HSE06 with r2SCAN's spin-orbit shift gives the GaS/ZrS3 vdW heterojunction a calculated band gap Eg of the bottom layer of 2.013 eV and a calculated band gap Eg of the top layer of 3.297 eV. DFT (r2SCAN) gives AcRh2O6 [P-31m] a distance to the convex hull of 65 meV per atom, a cohesive energy per atom of 5.15 eV atom⁻¹, a theoretical density of 7.00 g/cm3 and a ΔEf with SOC of -1.659 eV atom⁻¹. SevenNet-0+D3(BJ) (machine-learned potential) predicts that a sheet of NpSO5 (+3.6% biaxial strain in its plane) has a ΔE vs. the undeformed cell of 6.939 meV per atom and an average in-plane stress (tensile positive) of 1.018 N/m. DFT (r2SCAN) gives Rb2GeF4Br2 [I4/mmm] ((100)-plane biaxial strain: +2.25%, cell clamped out of plane) a frequency of the lowest Γ-point optical mode (negative values denote imaginary frequencies) of 42.22 cm⁻¹, a one-third of the trace of the high-frequency dielectric tensor of 2.204 and an orientationally averaged refractive index in the long-wavelength limit of 1.484.